First-principles data

monoclinic Na2ZrCl6; r²SCAN+rVV10; static εr: 7